Simulation summary

Li2ZnPtTi2O8(010) slab [No. 19], on: cation / DFT (r2SCAN) / adsorption energy of NH3 on a metal or metalloid ion: -1.88 eV